{"formula": "tetragonal NbO(AsO₄)", "sg": "No. 85", "case": "T = 300 K", "xc": "DFT-r2SCAN", "cubic anharmonic force as a percentage of the harmonic force at classical thermal displacements": 14, "four-phonon scattering as a percentage of all scattering of heat-carrying phonons": 6, "percentage contribution of tunneling to thermal conductivity": 3}
{"formula": "InSbS3", "sg": "Pnma", "case": "Sn on Sb's site", "xc": "r2SCAN+rVV10 with HSE06 band edges", "remark": "further charges may be stable", "transition level (1+/1-) above Ev [eV]": 0.82, "transition level (1+/1-) below Ec [eV]": 1.31}
{"formula": "rhombohedral RbK₂Cu₃As₂", "sg": "No. 166", "case": "V(K)[0] center, supercell of 32 atoms", "xc": "DFT-PBEsol", "computed largest gap near EF [eV]": 0.971, "computed energy gap between occupied and unoccupied states [eV]": 0.000}
{"formula": "Ti4TaMo", "sg": "C2/m", "xc": "DFT-r2SCAN", "magnitude of CQ(Mo) [MHz]": 3.27, "highest Mo NQR frequency [MHz]": 0.917}